| Compound | Space group | Case | Method | Remark | Result |
|---|---|---|---|---|---|
| Pd₂Si | Pnma | neutral Si vacancy, under silicon-rich conditions | r²SCAN | - | unrelaxed formation energy 2.05 eV; change of net moment 0.0 μB |
| Y5Pd2In4 | Pbam | neutral In vacancy, site 4h at 0.21 0.57 0.5, In-rich | r²SCAN | ends as Pd on In's site beside a vacancy of Pd | unrelaxed formation energy 2.30 eV; change of net moment 0.0 μB |
| Ta₃Co₃C | Fd3̄m | neutral Co vacancy, 32e site (0.2, 0.2, 0.2), under Co-rich conditions | r²SCAN | - | unrelaxed formation energy 2.17 eV |
| HoFeC2 | Amm2 | neutral Ho vacancy, Ho-rich | r²SCAN | - | unrelaxed formation energy 4.86 eV; change of net moment without 4f moments 0.0 μB |
| IrAg₂Zn₃ | Cmmm | neutral Zn vacancy, Zn-rich growth conditions, 4l position at fractional coordinates 0, 0.5, 0.24 | r²SCAN | - | unrelaxed formation energy 1.26 eV; change of net moment 0.0 μB |
| Ca₄AsNTe | Cmcm | neutral As vacancy, under arsenic-rich conditions | r²SCAN+rVV10 | - | unrelaxed formation energy 4.62 eV |
| Sr4Nb2O9 | P63/m | neutral Nb vacancy, Nb-rich | r²SCAN | - | unrelaxed formation energy 18.32 eV; change of net moment 1 μB |
| CoNiSi | Pnma | neutral Co vacancy, under cobalt-rich conditions | r²SCAN | - | unrelaxed formation energy 1.05 eV; change of net moment 1.8 μB |
| TiW₇ | Im3̄m | neutral W vacancy, 8c site (0.25, 0.25, 0.25), under W-rich conditions | r²SCAN | - | unrelaxed formation energy 4.12 eV; change of net moment 0.0 μB |
| Co2VGa | Fm-3m | neutral Ga vacancy, Ga-rich | r²SCAN | - | unrelaxed formation energy 3.84 eV |
| Hf₂Ni₁₂P₇ | P6̄ | neutral Ni vacancy, 3k site at (0.54, 0.11, 0.5), Ni-rich conditions | r²SCAN | - | unrelaxed formation energy 0.54 eV; change of net moment 0.0 μB |
| SrV₂O₆ | Pnma | neutral vanadium vacancy, 4c site (0.24, 0.25, 0.41), under V-rich conditions | r²SCAN | - | unrelaxed formation energy 16.46 eV; change of net moment 1 μB |
| Hf3GeO8 | P-43m | neutral O vacancy, site 4e at 0.2 0.2 0.2, O-rich | r²SCAN | - | unrelaxed formation energy 5.58 eV; change of net moment 0.0 μB |
| D019 MgCd3 | P63/mmc | neutral Cd vacancy, Cd-rich | r²SCAN | - | unrelaxed formation energy 0.44 eV |
| CuB2S4O16 | P-1 | neutral Cu vacancy, Cu-rich | r²SCAN | - | unrelaxed formation energy 5.50 eV |
| spinel NiRh₂S₄ | - | neutral Ni vacancy, under nickel-rich conditions | r²SCAN | - | unrelaxed formation energy 1.76 eV; change of net moment 0.5 μB |